Experiment gives LiSrH3 (Pm-3m) a density of 2.877 g/cm³ (perovskite, X-ray powder diffraction).
Q: What does r²SCAN give for inverse perovskite strontium lithium hydride (Pm$\bar{3}$m, #221)?
A: The energy above the convex hull is 0.0 meV per atom, the cohesive energy is 2.68 eV atom⁻¹ and the mass density is 2.96 g cm⁻³.

Task: estimate the r²SCAN result for tetragonal Cu$_{2}$CaGeSe$_{4}$ (I$\bar{4}$2m, #121).
Answer: energy above the convex hull 85 meV per atom, cohesive energy 3.71 eV atom⁻¹ and mass density 4.81 g cm⁻³

Task: estimate the r²SCAN result for Na4NdPu3S8 (R-3m) (remark: 4f levels left out).
Answer: energy above the convex hull 0.0 meV per atom, mass density 5.30 g cm⁻³ and net moment of the non-4f electrons 15.00 μB per formula unit

Task: estimate the r²SCAN result for alpha-silver neptunyl(V) selenite.
Answer: energy above the convex hull 15 meV per atom, cohesive energy 4.81 eV atom⁻¹, mass density 7.03 g cm⁻³ and formation energy per atom including spin-orbit coupling -1.817 eV atom⁻¹

Q: What does r2SCAN+rVV10 give for cubic rubidium sodium lutetium chloride Rb$_{2}$NaLuCl$_{6}$ (Fm$\bar{3}$m, #225)?
A: The energy above the convex hull is 8 meV per atom, the cohesive energy is 3.99 eV atom⁻¹ and the mass density is 3.40 g cm⁻³.

Q: What does r²SCAN give for orthorhombic barium lutetium oxide BaLu$_{2}$O$_{4}$ (Pnma, #62)?
A: The energy above the convex hull is 0.0 meV per atom, the cohesive energy is 6.73 eV atom⁻¹ and the mass density is 8.82 g cm⁻³.

Q: What does r2SCAN+rVV10 give for orthorhombic InOBr (indium oxybromide) (Pmmn, #59)?
A: The energy above the convex hull is 0.0 meV per atom, the cohesive energy is 3.84 eV atom⁻¹ and the mass density is 5.49 g cm⁻³.

Task: estimate the r²SCAN result for MgHgS2 (R-3m).
Answer: energy above the convex hull 68 meV per atom, cohesive energy 2.91 eV atom⁻¹, mass density 4.97 g cm⁻³ and formation energy per atom including spin-orbit coupling -0.902 eV atom⁻¹